First-principles data

r2SCAN meta-GGA predicts that a neutral Rh-site vacancy in rhodium bismuth selenide Rh3Bi2Se2 (C2/m) (4g position, fractional coordinates 0, 0.24, 0, Rh-rich chemical potential) has a unrelaxed formation energy of 0.99 eV and a change of net moment of 0.0 μB. r2SCAN meta-GGA gives Pd4Ag intermetallic (R-3m) a log moment slope with log volume of 0.56 and a hydrostatic bulk modulus of 165 GPa.